Simulation summary

## rhombohedral scandium iridium silicide Sc<sub>2</sub>Ir<sub>3</sub>Si [R-3m]
DFT (r2SCAN) results
nearest-neighbour Ir–Si distance: 2.45 angstrom
nearest-neighbour Sc–Ir distance: 2.82 angstrom

## In4AsS3 [I4/mmm]
DFT (r2SCAN) results
ρ: 5.85 g/cm3
signed distance to the hull of all other phases (positive above): 122 meV per atom
electronic density of states at the Fermi level N(E<sub>F</sub>): 0.35 per eV per atom

## NaCdVO4 [Cmcm]
DFT (r2SCAN) results
one-dimensional rms displacement of Na atoms at 298 K: 0.157 angstrom
one-dimensional rms displacement of Cd atoms at 298 K: 0.092 angstrom
one-dimensional rms displacement of V atoms at 298 K: 0.078 angstrom
one-dimensional rms displacement of O atoms at 298 K: 0.110 angstrom

## cubic silver(I) hexafluoroantimonate [Fm-3m]
r²SCAN shifted to the HSE06 gap results
static refractive index n(0): 1.42
optical permittivity ε<sub>opt</sub>: 2.03
index of refraction at 589 nm: 1.44
V-number: 28
lowest photon energy with direct absorption coefficient α<sub>dir</sub> ≥ 1 μm⁻¹: 3.85 eV
calculated absorption edge offset above E<sub>g</sub>: 0.29 eV

## cubic ZrCuAuZn intermetallic [F-43m]
TM results
calculated energy band gap: 0.0 eV

## film of rhombohedral RbSmSe<sub>2</sub>(10-14) on B3 AlSb(110)
r²SCAN+rVV10 results
work of separation per unit area: 0.535 J m-2
minimum distance across the interface d<sub>min</sub>: 2.45 angstrom
interfacial dipole shift: -1.30 eV

## monoclinic barium lanthanum bismuth oxide Ba<sub>2</sub>LaBiO<sub>6</sub> [C2/m]
DFT (r2SCAN) results
elastic constant C<sub>11</sub>: 189 GPa
elastic constant C<sub>12</sub>: 64.2 GPa
elastic constant C<sub>13</sub>: 89.9 GPa
elastic constant C<sub>22</sub>: 181 GPa
elastic constant C<sub>23</sub>: 89.3 GPa
elastic constant C<sub>33</sub>: 182 GPa

## monoclinic RuPS [P2<sub>1</sub>/c]
DFT (r2SCAN) results
bulk elastic modulus: 185 GPa

## Sr2LaAu6 [P6/mmm]
DFT (r2SCAN) results
formation energy from the elements: -0.8 eV/atom

## trigonal GaPO<sub>4</sub>(0001) with a hexagonal LiPd(0001) overlayer, lattice match 2
r²SCAN+rVV10 with HSE06 band edges results
remark: this method failed a lab check: a barrier's change between two metals on one substrate
φ<sub>Bn</sub>: 0.332 eV
φ<sub>Bp</sub>: 6.38 eV

## trigonal WMoAl<sub>10</sub> intermetallic [P312]
EAM (force field) results
lowest zone-center optical phonon frequency (negative if imaginary): 46.12 cm^-1

## orthorhombic yttrium barium cuprate
DFT (r2SCAN) results
O 2p electron count per atom (filled states): 5.1
centroid of the occupied O 2p PDOS (E<sub>F</sub> = 0): -2.71 eV